formula & space group & functional & calculated energy gap [eV] & expt. \\
\hline
LiIO3 & P63 & SCAN+rVV10 & 3.9 & band gap 4.0 eV (298 K) \\